DFT results

crystal	symmetry	theory	result
Pb6B10O21	P-1	r2SCAN meta-GGA	hole mass in the heaviest direction 14.65 mₑ; holes' distance to the next band at their edge 0.36 eV; electrons' least distance to the next band, among the states near their edge 0.53 eV; holes' least distance to the next band, among the states near their edge 0.24 eV; distance from the electrons' edge to the other spin's 0.00 eV; distance from the holes' edge to the other spin's 0.00 eV
PbSnS<sub>2</sub>	R3m	r2SCAN+rVV10	hole mass in the heaviest direction 0.14 mₑ; holes' distance to the next band at their edge 2.60 eV; electrons' least distance to the next band, among the states near their edge 1.34 eV; holes' least distance to the next band, among the states near their edge 2.49 eV; greatest mass of either carrier in any direction 0.21 mₑ